Computed values

formula; space group; case; method; remark; formation energy from the elements [eV per atom]
InY6Ge2Te3; C2/m; -; r2SCAN+rVV10; -; -1.3
Ga5P4Sb; R3m; -; vdW-DF-C09; doubtful: it includes the strain energy of another functional's geometry; -0.3
SrYLuH8; Pmm2; 2 + 2 superlattice; SOGGA; -; -0.4
ZnCu2La3; Cmmm; -; r²SCAN; -; -0.2
ThAg2Rb2O4; C2/m; -; GGA-PBEsol; -; -1.7
Pd4ZnIn3; P4/mmm; -; r²SCAN; -; -0.6
Zn2SiAs3; Imm2; -; r²SCAN; -; -0.2
Ti3CsSb4Te; P6/mmm; -; r2SCAN+rVV10; -; -0.6
Cd3Be2Se3Te2; R3m; -; GGA-PBEsol; -; -0.4
aluminium tungstate; Pbcn; -; r²SCAN; -; -2.6
CsCl-type LaIn; -; -; GGA-PBEsol; -; -0.5
ZnBeSeTe; I-4m2; -; HSE; -; -0.7
Ag5Sb; P-62m; -; r²SCAN; -; 0.0
SnPt2Y2; P4/mbm; -; r²SCAN; -; -1.2
Ta4K2O11; R-3c; -; r²SCAN; -; -3.0
RuTlNa2Cl8; P2/m; -; r2SCAN+rVV10; -; -1.3